niobium vanadium silicide NbV4Si3 (I4/mcm) by r2SCAN meta-GGA -> unit cell volume 434.8 Å³, number of atoms in the cell 32
Li2YAlSe2S2 (C2) by r2SCAN0 -> volume of the conventional unit cell 378.9 Å³, number of formula units Z 2
scheelite-type CaMoO4 (I41/a) by r2SCANh -> volume of the unit cell (Z = 4) 309.4 Å³, volume per atom 12.89 Å³
intermetallic Zn2GaAl3 (C2/m) by r2SCAN meta-GGA -> volume of the conventional unit cell 188.5 Å³, number of formula units Z 2, volume per atom 15.71 Å³